Calculated properties

r²SCAN predicts that Ca2FeGeO6 (space group P21/c) has a net spin moment of 0.00 μB/atom. r²SCAN gives ZnGa2GeAs4 (space group #121) a net spin moment of 0.00 μB/atom. r²SCAN gives YMg14Mn (space group #38) a net spin moment of 0.26 μB/atom. r2SCAN+U+rVV10 gives VI2Br (space group #12) a net spin moment of 0.50 μB/atom. r²SCAN gives BaSnTeO6 (space group #149) a net spin moment of 0.00 μB/atom. HSE06 gives SrZnAsF (space group P4/nmm) a net spin moment of 0.00 μB/atom. r²SCAN gives KMn3 (space group P63/mmc) a net spin moment of 0.00 μB/atom. r²SCAN predicts that Mg2CoIn (space group #63) has a net spin moment of 0.35 μB/atom. r2SCAN+U predicts that FeAl2SnO6 (space group P1) has a net spin moment of 0.00 μB/atom. r²SCAN predicts that Nb36Ga17C18As (space group #187) has a net spin moment of 0.00 μB/atom. r²SCAN gives CeTaN2S (space group P4mm) a net spin moment of 0.00 μB/atom. SCAN predicts that ordered SrHg1.5Cd0.5O3 (space group #193) has a net spin moment of 0.00 μB/atom. HSE06 predicts that Ag2BeGeS4 (space group I-4) has a net spin moment of 0.00 μB/atom. r2SCAN+rVV10 gives AgCu2NbTe4 (space group P-42m) a net spin moment of 0.00 μB/atom. r2SCAN+D4 gives C10H24Cu2N4O8 (space group #2) (remark: not the ground state) a net spin moment of 0.04 μB/atom. r²SCAN predicts that Ti3Cr5 (space group #229) (remark: doubtful) has a net spin moment of 0.69 μB/atom.